Bi2ClGdO4 [#123], at a temperature of 600 K by r²SCAN → frequency below which phonons contribute 50% of κL 61 1/cm, frequency below which phonons contribute 90% of κL 326 1/cm
Co5ScTi4 [#123] by r²SCAN → avg. Bader vol. (Sc) 10.7 Å³, avg. Bader vol. (Ti) 9.9 Å³, avg. Bader vol. (Co) 17.5 Å³